DFT results

Crystal	Space group	Functional	Remark	Result
K<sub>2</sub>AgAuCl<sub>5</sub>F	Fmm2	r2SCAN	-	heat of formation -1.35 eV per atom
La3Rh2Zn4	C2/m	r2SCAN	-	Zn 3d orbital occupancy per atom 9.9; band center ε_3d − E<sub>F</sub> of occupied Zn states -7.41 eV
pyrochlore gadolinium titanate	-	r2SCAN	-	maximal altermagnetic spin-splitting energy 0.18 eV; avg. altermagnetic splitting ΔE<sub>avg</sub> 0.029 eV; altermagnetic (AM) stabilisation energy ΔE = min(E<sub>non</sub>-AM) − min(E<sub>AM</sub>) -0.1 meV per magnetic atom
corundum-type indium sulfide	-	LDA	doubtful: the gap is so narrow that the bands may be inverted	directional harmonic mean hole mass ⟨1/m<sub>h</sub>*⟩⁻¹ 0.666 m_0
Fe<sub>4</sub>Al<sub>3</sub>	I4/mmm	r2SCAN	-	net magnetization 0.00 μ_B/atom
Ba<sub>2</sub>P<sub>7</sub>Cl	P2<sub>1</sub>/m	r2SCAN+rVV10	-	average Ba Bader charge 1.49 e; average P Bader charge -0.31 e; average Cl Bader charge -0.82 e
AsTe	P-3m1	r2SCAN+rVV10	-	Te 5p orbital occupancy per atom 4.1; band center ε_5p − E<sub>F</sub> of occupied Te states -3.29 eV
MoRuIrB<sub>6</sub>	Ama2	HSE06	-	calculated energy band gap 0.00 eV
Zr<sub>3</sub>TiBi<sub>2</sub>As<sub>2</sub>	P3m1	LDA	-	density of states within about 0.2 eV of the Fermi energy 0.301 states/eV per atom
FrUBr<sub>6</sub>	R-3m	r2SCAN+U shifted to the HSE06 gap	-	direct absorption onset at α = 1 μm⁻¹ 2.82 eV; calculated absorption onset relative to the band gap 0.08 eV; direct absorption onset at α = 10 μm⁻¹ 3.31 eV; direct contribution to the absorption coefficient at 589 nm 0.00 per μm; theoretical maximum power conversion efficiency of a 0.5 μm thick solar cell from direct absorption 6.7 %
C28H16N10NiS4	I-4	r2SCAN+rVV10	-	calculated energy band gap 1.39 eV
La<sub>2</sub>MgAl<sub>3</sub>	R-3m	r2SCAN	-	EFG tensor eigenvalue V<sub>zz</sub> for La 9.41 ×10²¹ V/m²; quadrupole asymmetry parameter for lanthanum 0.00; unsigned quadrupole coupling constant (QCC) of La 46.9 MHz; highest nuclear quadrupole resonance frequency of lanthanum 10.0 MHz; EFG tensor eigenvalue V<sub>zz</sub> for Mg 0.07 ×10²¹ V/m²; quadrupole asymmetry parameter for magnesium 0.00